The (100) surface of SrMg (Pm-3m) (ending in Mg over Sr and, on the other side, ending in Sr over Mg) was studied in DFT (r2SCAN), where its mean surface energy equals 0.62 J/m² and its mean tensile surface stress averaged over directions equals 0.5 N/m.

Within DFT (r2SCAN), a (100) slab of CaCu intermetallic (P2₁/m, No. 11) (terminated by CaCu over CaCu and, on the other side, terminated by Ca over Cu and Ca) is found to have a mean surface energy of 0.64 J/m² and a mean tensile surface stress averaged over directions of 0.5 N/m.

A (100) slab of GdAg₂In intermetallic (Fm3̄m, No. 225) (terminated by 2 Ag over GdIn and, on the other side, terminated by GdIn over 2 Ag) was studied in DFT (r2SCAN), where its mean surface energy equals 1.19 J/m² and its mean tensile surface stress averaged over directions equals 1.7 N/m.

Within DFT (r2SCAN), a (111̄) slab of zinc palladium gallium oxide ZnPdGaO₄ (C2/m, No. 12) (terminated by Zn over 2 O and, on the other side, terminated by PdGaO₄ over Zn) is found to have a mean surface energy of 0.90 J/m² and a mean tensile surface stress averaged over directions of 1.6 N/m.

Within DFT (r2SCAN), a (001) slab of MgIn₂Sn intermetallic (P4mm, No. 99) (terminated by In over In and Mg and, on the other side, terminated by Sn over Mg) is found to have a mean surface energy of 0.31 J/m² and a mean tensile surface stress averaged over directions of 0.9 N/m.

Within DFT (r2SCAN), the (101̄1) BaGeTeO₆ surface (P6̄c2, No. 188) (terminated by O over Ge and O and, on the other side, terminated by O over Ba) is found to have a mean surface energy of 1.10 J/m² and a mean tensile surface stress averaged over directions of 0.1 N/m.

Within DFT (r2SCAN), the (100) surface of Mg14CdZnO16 (Pmmm) (ending in Mg8O8 over Mg6CdZnO8 and, on the other side, ending in Mg6CdZnO8 over Mg8O8) is found to have a mean surface energy of 0.96 J/m², an empty surface states below conduction bottom of 1.01 eV and a mean tensile surface stress averaged over directions of 3.6 N/m.

Within DFT (r2SCAN), a (010) slab of V₂NiRh₃ intermetallic (Cmmm, No. 65) (terminated by NiRh over VRh and, on the other side, terminated by VRh over VRh) is found to have a mean surface energy of 2.56 J/m² and a mean tensile surface stress averaged over directions of 2.3 N/m.